Calculated properties

RuPS (P21/c), no spin; r2SCAN+rVV10; density: 6.01 g/cm³; cohesive energy: 5.23 eV/atom [experimental value: RuPS (arsenopyrite type, P21/c): density 6.04 g/cm³ (298 K, X-ray density)]